Simulation summary

According to DFT (r2SCAN), Ta2CrB2 [#127] has an elongation of the equilibrium morphology of 1, a flatness of the Wulff polyhedron of 1, a relative area of the most exposed facet family in the Wulff construction of 42 %, a mean specific surface energy of the Wulff polyhedron of 3.737 J/m², a formation energy at a particle size of 5 nm of -0.399 eV atom⁻¹ and a sphericity Ψ of the equilibrium particle shape of 0.96. According to DFT (r2SCAN), Zr6In2N [Fm-3m] has an elongation of the equilibrium morphology of 1, a flatness of the Wulff polyhedron of 1, a mean specific surface energy of the Wulff polyhedron of 1.56 J/m², a formation energy at a particle size of 5 nm of -0.387 eV atom⁻¹ and a sphericity Ψ of the equilibrium particle shape of 0.93. At the DFT (r2SCAN) level, Ti5N2 [#15] shows an elongation of the equilibrium morphology of 1.08, a flatness of the Wulff polyhedron of 1.03, a relative area of the most exposed facet family in the Wulff construction of 24 %, a mean specific surface energy of the Wulff polyhedron of 2.354 J/m², a formation energy at a particle size of 5 nm of -0.976 eV atom⁻¹ and a sphericity Ψ of the equilibrium particle shape of 0.95. At the DFT (r2SCAN) level, Y2Fe3Al [R-3m] shows an elongation of the equilibrium morphology of 1, a flatness of the Wulff polyhedron of 1, a mean specific surface energy of the Wulff polyhedron of 1.49 J/m², a formation energy at a particle size of 5 nm of 0.081 eV atom⁻¹ and a sphericity Ψ of the equilibrium particle shape of 0.97.